r²SCAN predicts that BeCa$_{2}$N$_{2}$ (I4/mmm) has a volume of 14.5 Å³ per atom. r2SCAN+rVV10 predicts that CsPdSe (C2/m) has a formation energy of -0.84 eV per atom. r2SCAN+U+rVV10 gives FrBiMnCl6 (P312) an electron effective mass of 1.50 electron masses. r2SCAN+rVV10 with HSE06 band edges gives Mg on Zn's site in ZnBr2 (I41/acd) (in the growth that favours it most) (remark: further charges may be stable) a formation energy with Fermi level at valence band top (charge 0) of 0.32 eV. HSE03 predicts that AgHfSc (Pnma) has a calculated band gap of 0.00 eV. HSE06+SOC gives holes in AuO$_{8}$RbS$_{2}$ (P-1) a Seebeck coefficient at 300 K (doping 1e+18 per cm³) of 650 μV/K, a Seebeck coefficient at 300 K (doping 1e+19 per cm³) of 452 μV/K, a Seebeck coefficient at 300 K (doping 1e+20 per cm³) of 258 μV/K and a Seebeck coefficient at 300 K (doping 1e+21 per cm³) of 95 μV/K. r2SCAN+rVV10 with HSE06 band edges predicts that a Cd self-interstitial in BeCd$_{4}$Se$_{5}$ (I-4) (in the growth that favours it most) has a formation energy with Fermi level at valence band top (charge +2) of -0.66 eV. r²SCAN predicts that CaZn$_{13}$ (Fm-3c) has a highest mode slope of 5.4 cm-1/GPa, a highest mode Gruneisen parameter of 1.99, a least Gruneisen parameter of modes from 50 cm-1 of 1.5 and a bulk modulus of 87 GPa. r²SCAN predicts that Gd4MgIr (F-43m) has a states at Fermi level with spin-orbit coupling of 0.65 per eV per atom. GGA-PBEsol gives AsB$_{4}$Bi$_{3}$ (I-42m) an elastic constant C33 of 169.2 GPa, an elastic constant C44 of 91.71 GPa, a highest zone-centre vibration of the computed cell of 610.6 cm⁻¹, a Poisson's ratio (Hill average) of 0.183, a longitudinal speed of sound in a polycrystal of 4.805 km/s and a transverse speed of sound in a polycrystal of 2.993 km/s. r2SCAN+rVV10 gives Br$_{8}$Mg$_{3}$Tl$_{2}$ (C2/m) a nearest neighbours (Mg–Br) of 2.63 Å and a nearest neighbours (Tl–Br) of 3.22 Å. r²SCAN gives Li$_{4}$NpS$_{5}$ (I4/m) an electron density of states mass of 3.3 m_e, an effective density of conduction states at 300 K of 1.5e+20 per cm³, a distance to the next conduction band of its spin of 0.07 eV, a hole mass of 2.3 m_e, a hole density of states mass of 8.0 m_e and an effective density of valence states at 300 K of 5.7e+20 per cm³. r2SCAN+rVV10 predicts that C$_{10}$H$_{10}$ClNO (P2$_{1}$) has an electron effective mass of 5.50 electron masses. GGA-PBEsol predicts that inverse Heusler CoFe$_{2}$Si has a mean energy of a set of vacancies of 1.04 eV. r²SCAN gives Au$_{6}$SbZn (C2/m) a states at the Fermi level per eV per atom of its element (Au 5d) of 0.082, a states at the Fermi level per eV per atom of its element (Zn 3d) of 0.007, a states at the Fermi level per eV per atom of its element (Sb 5s) of 0.016 and a states at the Fermi level per eV per atom of its element (Sb 5p) of 0.54. r2SCAN+U predicts that H$_{5}$NO$_{7}$Se$_{2}$V (P2$_{1}$/m) has a calculated least direct gap of 2.10 eV. r2SCAN with HSE06 band edges gives a vacant F site in F$_{2}$Sr$_{2}$Te (I4/mmm) a zero phonon line (electron capture at charge +1) of 1.62 eV and a mean phonon energy (electron capture at charge +1) of 22 meV. GGA-PBEsol gives GeTiY (I4/mmm) a density of states within about 0.2 eV of the Fermi level of 1.143 states/eV per atom, a spin polarisation near the Fermi level of -16.04 % and a largest spin moment on one atom of 0.648 μB. r²SCAN gives tetragonal barium peroxide an electron effective mass of 0.57 electron masses. r2SCAN+rVV10 gives C$_{14}$H$_{14}$Cl$_{2}$N$_{4}$Pb (P2/c) a field gradient Vzz (Pb) of -1.56 ×10²¹ V/m², a field gradient's asymmetry (Pb) of 0.97, a field gradient Vzz (Cl) of -4.08 ×10²¹ V/m², a field gradient's asymmetry (Cl) of 0.39, a quadrupole coupling size (Cl) of 8.07 MHz and a highest NQR line (Cl) of 4.14 MHz. HSE06 gives BiCsF$_{4}$ (Cmcm) a calculated least direct gap of 4.66 eV, a calculated band gap with spin-orbit coupling of 3.63 eV and a calculated least direct gap with spin-orbit coupling of 3.63 eV. r²SCAN predicts that F substituting for S complexed with a vacant S site in 2H-molybdenum disulfide (P6$_{3}$/mmc) has a binding energy (positive if they attract) (F_S(0) + v_S(0) → F_S–v_S(0)) of 0.31 eV and a binding energy (positive if they attract) (F_S(0) + v_S(-1) → F_S–v_S(-1)) of 0.19 eV. r²SCAN gives ClMoO$_{4}$Yb (P-1) a quadrupole coupling size (Cl) of 9.13 MHz and a highest NQR line (Cl) of 4.89 MHz. HSE06 gives Be3HgZn3Se7 (R3m) (on the lattice of Be3HgZn3S7) a calculated smallest direct gap of 2.258 eV.